Computed values

compound; symmetry; theory; result
MgZnSiS4; Imma; PET-OMat-S (machine-learned potential); volume of the unit cell (28 atoms) 523.0 Å³
In2Ga2SeTe3; Fmm2; GGA-PBE; "volume of the unit cell 963.8 Å³; number of formula units Z 4; volume per atom 30.12 Å³"
IrAsTe; #198; r2SCAN+D4; volume of the unit cell (Z = 4) 236.3 Å³
ordered Cd0.75Hg0.25Se0.5S0.5; #38; Stillinger-Weber (force field); "volume of the unit cell 421.0 Å³; number of atoms in the cell 16; volume per atom 26.31 Å³"